Ba5ZnCd5 (No. 38) | HSE06 hybrid DFT | volume of the conventional unit cell (Z = 2): 806.4 Å³